{"compound": "Al2PN", "space_group": "P-4m2, tetragonal", "method": "r2SCAN+rVV10", "remark": "doubtful", "density of electronic states g(E) within roughly 0.2 eV on either side of the Fermi level [states/eV per atom]": 0.047}
{"compound": "InOF", "space_group": "Fddd, orthorhombic", "method": "HSE06", "calculated direct gap Eg^dir [eV]": 3.18}
{"compound": "InGaPAs", "space_group": "R3m", "method": "PET-OMAD-S (machine-learned potential)", "bulk modulus [GPa]": 63}
{"compound": "Ti2CSb2", "space_group": "P-3m1, trigonal", "method": "r2SCAN+rVV10", "formation enthalpy [eV atom⁻¹]": -0.6}